First-principles data

compound	symmetry	case	method	remark	result
Sr3Al2P4	C2/c, #15	-	r2SCAN	-	optical dielectric constant 7.29; ionic dielectric constant 7.63; refractive index 2.70; birefringence 0.119; sub-bandgap reflectance 0.211; α_e 36.3 Å³ per formula unit
luzonite-type In0.75Ga0.25As	P-43m, #215	-	r²SCAN+rVV10	-	atomic volume 26.6 Å³/atom
HgTaS2	R-3m	-	r²SCAN+rVV10	-	d_NN(Ta–S) 2.47 Å; shortest Hg–Hg distance 3.34 Å
Ba3(BO3)P	P63/mmc, #194	O-on-P antisite	r²SCAN with HSE06 band edges	-	(0/+) donor level above the valence band 1.34 eV; donor ionization energy (0/+) 0.93 eV; acceptor ionization energy (−/0) 2.00 eV
CrSiS3	R-3, #148	-	r²SCAN+rVV10 and HSE06	-	optical dielectric constant 6.86; ionic dielectric constant 1.83; refractive index 2.62; birefringence 0.637; sub-bandgap reflectance 0.200; α_e 14.9 Å³ per formula unit
Ta2RuNiSi2	R3m	(11-20) surface, 4.1 Å film	r2SCAN	-	conduction band minimum below the vacuum level 4.26 eV
TaRhCoZn	I-4m2	at 20 GPa	MACE-MPA-0 (machine-learned potential)	-	lowest optical-branch frequency at the BZ center (negative for an imaginary mode) 149.5 cm-1
Sr2AlO3F	P4/nmm, #129	at 300 K	r2SCAN	-	phonon frequency below which 50% of the heat is carried 85 cm-1; phonon frequency below which 90% of the heat is carried 453 cm-1
Mg3Zn2HgS6	P3m1, #156	-	r2SCAN	-	lowest optical-branch frequency at the BZ center (negative for an imaginary mode) 26.09 cm-1
CeCoGe3	I4mm, #107	-	r2SCAN	-	average imaginary part of the interband relative permittivity (800–2500 nm) 36
Ba8IrPt3	R-3m, #166	-	r²SCAN+rVV10	-	shear modulus 6.7 GPa; Young's modulus 17.5 GPa; Poisson's ratio 0.31; crystal density 5.94 g/cm3; inverse volume compressibility 12.9 GPa; universal anisotropy 2.1
Pb0.733Zn0.267Te	Fm-3m, #225	randomly substituted solid solution	r²SCAN+rVV10	The cell didn't keep the structure that is given, since its atoms moved up to 1.1 Å from their sites, so its values are those of a distorted form	atomic volume 32.6 Å³/atom
YGa2(10-11) on top of ScGe(010)	-	-	r²SCAN+rVV10	-	interfacial work of separation 1.69 J m-2; minimum distance across the interface d_min 2.69 Å; V_CPD 1.28 eV
C12H12O2	P21/c, #14	-	r²SCAN+rVV10	-	B_0 13 GPa
HoAgSe2	P212121, #19	-	r2SCAN	without LO-TO splitting	highest Γ-point phonon frequency 207 cm-1
Cu2AuPS4	I-42m, #121	-	r2SCAN	-	maximum electronic contribution to the Pockels coefficient 1.65 pm/V
Sc4Mg5Hf	P4/mmm, #123	-	r2SCAN	-	V_zz(Hf) 4.20 ×10²¹ V/m²; EFG asymmetry (Hf) 0.00; magnitude of C_Q(Hf) 342 MHz; highest nuclear quadrupole resonance frequency of hafnium 73.3 MHz
ordered TaSe0.75S1.25	P3m1, #156	on the lattice of Pd4Se3S5	r²SCAN+D3(BJ)	doubtful: a control may not isolate what it is meant to, or may not be quite as described	lowest optical-branch frequency at the BZ center (negative for an imaginary mode) -104.4 cm-1
SrBi2O6	P-31m, #162	-	r2SCAN	-	per-axis rms displacement of Sr atoms from equilibrium at 0 K 0.042 Å; per-axis rms displacement of Bi atoms from equilibrium at 0 K 0.030 Å; per-axis rms displacement of O atoms from equilibrium at 0 K 0.060 Å
MnRhO4	P21/c, #14	-	HSE06	-	calculated band-gap energy 0.67 eV
Li2ClI	I-42d	-3% biaxial strain in the (001) plane	r2SCAN	-	static dielectric constant ε_0 4.9
InGaS3	Cmc21, #36	F substituting for S, site 4a at 0 0.4 0.69, in the growth that favours it most	r²SCAN+rVV10 with HSE06 band edges	-	defect formation energy of the +1 charge state for E_F at the valence band edge -1.01 eV; defect formation energy of the -1 charge state for E_F at the valence band edge 3.56 eV; defect formation energy of the -2 charge state for E_F at the valence band edge 6.71 eV
CaBi2O4	R-3m, #166	-	r²SCAN+rVV10	-	⟨V_Bader⟩(Ca) 12.3 Å^3; ⟨V_Bader⟩(Bi) 25.0 Å^3; ⟨V_Bader⟩(O) 16.2 Å^3
PaOTeBr	R3m, #160	-	r²SCAN shifted to the HSE06 gap + SOC	-	n(E ⊥ c) at 589 nm 2.93; refractive index n in the crystallographic c direction at λ = 589 nm 3.27
Ca5Hg6O11	Cmcm, #63	(001) surface plane	r2SCAN	-	E_surf 0.45 J m-2
Zr2PdIn	P4/mmm, #123	-	rev-vdW-DF2	-	density of states N(E) averaged over approximately E_F ± 0.2 eV 0.831 states/eV per atom; Fermi-surface average of v_F 3.681 10⁵ m/s
TlBi2InO6	R3	-	r2SCAN	-	d_NN(In–O) 2.13 Å; d_NN(Tl–O) 2.19 Å; d_NN(Bi–O) 2.25 Å
NbFe6Al5	Immm, #71	-	r2SCAN	-	plasma frequency ω_p 2.39 eV; Fermi-surface rms average of v_F 2.34 ×10⁵ m/s; ρ_0λ product 21.1 ×10⁻¹⁶ Ω m²; minimum plasma energy ħω_p 1.23 eV; maximum plasma energy ħω_p 3.28 eV; ρ_0λ along the best axis 11.3 ×10⁻¹⁶ Ω m²
MoPd4Pt3	Pmmn, #59	-	r2SCAN	-	V_zz(Mo) -2.52 ×10²¹ V/m²; EFG asymmetry (Mo) 0.42; magnitude of C_Q(Mo) 1.34 MHz; highest nuclear quadrupole resonance frequency of molybdenum 0.390 MHz
SnVO4	Cmmm	(010) surface, ending in O over SnVO2	r²SCAN+U	-	local magnetic moment of the topmost V atoms 0.77 Bohr magnetons
SrZrTiIr2	I-4m2, #119	-	r2SCAN	-	bulk resistivity times mean free path along the axis where the product is largest 21.7 ×10⁻¹⁶ Ω m²
IrPtZn2	P4/mmm	-	r2SCAN	-	Bader partial charge averaged over Ir sites -0.64 e; Bader partial charge averaged over Pt sites -0.66 e; Bader partial charge averaged over Zn sites 0.65 e